Computed values

Calculations on a sheet of HfSSe with PBE0@PBE yield an ionization energy of 6.62 eV.

Calculations on a Ba2Al6O11(001) slab (space group Pnnm, orthorhombic) (terminated by AlO2 (out of AlO4), with Ba4Al2O6 beneath, from the bulk band edges) with HSE06 yield a surface ionization energy of 6.07 eV.

Calculations on a MgSn2O3(101) slab (space group Pnma, orthorhombic) (Sn-terminated, with O beneath, from the bulk band edges) with r2SCAN yield a surface ionization energy of 4.57 eV.

With HSE06, we obtain for a sheet of CaTlBr3 (space group P21/m, monoclinic) (2 layers) a surface ionization energy of 6.95 eV.

With r2SCAN+rVV10, we obtain for the (0001) surface of FeGa2Se4 (space group P-3m1) a surface ionization energy of 4.54 eV.

With HSE06, we obtain for a CsTmSiS4(001) slab (space group P212121, orthorhombic) (Cs-terminated, with S beneath, from the bulk band edges) (remark: 4f levels left out) a surface ionization energy of 4.25 eV.

With LDA, we obtain for the (11-20) surface of CsICl6 (space group R-3m) (20.0 Å film) a surface ionization energy of 7.25 eV.

With HSE12s+SOC, we obtain for a (110) film of Sr2AuBi (about 8 Å thick, with Sb for the outermost Bi) an ionization energy of 3.04 eV.

With HSE06, we obtain for a CsBrF6(14-50) slab (space group R-3, rhombohedral) (terminated by 2 F (out of CsBrF6), with CsBrF4 (out of CsBrF6) and CsBrF6 beneath, from the bulk band edges) a surface ionization energy of 8.92 eV.

With r2SCAN, we obtain for the (11-20) surface of SrAuAs (space group P-6m2) (8.8 Å film) a surface ionization energy of 3.40 eV.

Calculations on a Bi4SeS5(201) slab (space group C2/m, monoclinic) (terminated by half a plane of Se, with S beneath, from the bulk band edges) with r2SCAN+rVV10 yield a surface ionization energy of 5.76 eV.

Calculations on a Ca3WO6(10-1) slab (space group P21/c, monoclinic) (O-terminated, with O, O and Ca beneath, from the bulk band edges) with HSE06 yield a surface ionization energy of 7.28 eV.